First-principles data

With r²SCAN, we obtain for La<sub>4</sub>CoGe<sub>2</sub> (space group P2<sub>1</sub>/m, #11) a ⟨q<sub>Bader</sub>⟩(La) of 1.08 e, a ⟨q<sub>Bader</sub>⟩(Co) of -0.94 e and a ⟨q<sub>Bader</sub>⟩(Ge) of -1.69 e. With r²SCAN, we obtain for SrAl2O4 (space group P6122) a ⟨q<sub>Bader</sub>⟩(Sr) of 1.67 e, a ⟨q<sub>Bader</sub>⟩(Al) of 2.56 e and a ⟨q<sub>Bader</sub>⟩(O) of -1.70 e.